r²SCAN+rVV10 shifted to the HSE06 gap gives GeTe2 (space group I-42d) a refractive index at 589 nm (E ⊥ c) of 4.03 and a RI at 589 nm (along c) of 3.73.